Simulation summary

At the r2SCAN+SOC level, Ag4Bi3InS8 (R-3m, no. 166) (remark: The undoped crystal's own electrons and holes change the coefficient by 10 μV/K or more up to 10²⁰ per cm³ at 300 K, up to 10²¹ at 600 K and up to 10²¹ at 900 K, and the second set's often at heavier doping and lower temperature too. Those values hang on the overlap, and on giving electrons and holes the same relaxation time. r2SCAN can close a real gap. HSE06 gives these bands a gap of 0.06 eV) shows a ni(300 K) of 7e+19 cm⁻³, a ni(600 K) of 9e+19 cm⁻³ and a ni(900 K) of 1.2e+20 cm⁻³. According to HSE06+SOC, CuAu-ordered Ga0.5Al0.5As has a ni(900 K) of 8.5e+14 cm⁻³. At the HSE06+SOC level, alpha-Na2S2 shows a ni(900 K) of 1.2e+15 cm⁻³. According to r2SCAN+SOC, Cd2BeO3 (Cmc21, no. 36) (remark: The undoped crystal's own electrons and holes change the coefficient by 10 μV/K or more up to 10¹⁸ per cm³ at 900 K, and the second set's often at heavier doping and lower temperature too. Those values hang on the gap, and on giving electrons and holes the same relaxation time. r2SCAN usually makes a gap too narrow. HSE06 gives these bands a gap of 2.15 eV) has a ni(900 K) of 7.3e+16 cm⁻³. At the r2SCAN+SOC level, ordered Mg0.2Cd0.8O (I-4, no. 82) (remark: The undoped crystal's own electrons and holes change the coefficient by 10 μV/K or more up to 10¹⁸ per cm³ at 600 K and up to 10¹⁹ at 900 K, and the second set's often at heavier doping and lower temperature too. Those values, of which some even have their sign reversed, hang on the gap, and on giving electrons and holes the same relaxation time. r2SCAN usually makes a gap too narrow. HSE06 gives these bands a gap of 1.62 eV) shows a ni(600 K) of 9.1e+16 cm⁻³ and a ni(900 K) of 1.6e+18 cm⁻³. According to r2SCAN+SOC, SrYAgSe2S (Cmcm, no. 63) has a ni(900 K) of 1.2e+15 cm⁻³. According to r2SCAN+SOC, Zn(NH3)2Se4 (P21, no. 4) (remark: The undoped crystal's own electrons and holes change the coefficient by 10 μV/K or more up to 10¹⁸ per cm³ at 900 K, and the second set's often at heavier doping and lower temperature too. Those values hang on the gap, and on giving electrons and holes the same relaxation time. r2SCAN usually makes a gap too narrow. HSE06 gives these bands a gap of 1.80 eV) has a ni(600 K) of 1.2e+15 cm⁻³ and a ni(900 K) of 1.4e+17 cm⁻³. At the r2SCAN+SOC level, BaRh2Ge2 (I4/mmm, no. 139) (remark: The undoped crystal's own electrons and holes change the coefficient by 10 μV/K or more up to 10²¹ per cm³ at 300 K, up to 10²¹ at 600 K and up to 10²¹ at 900 K, and the second set's often at heavier doping and lower temperature too. Those values, of which some even have their sign reversed, hang on the overlap, and on giving electrons and holes the same relaxation time. HSE06 gives these bands no gap) shows a ni(300 K) of 2e+21 cm⁻³, a ni(600 K) of 2.1e+21 cm⁻³ and a ni(900 K) of 2.1e+21 cm⁻³.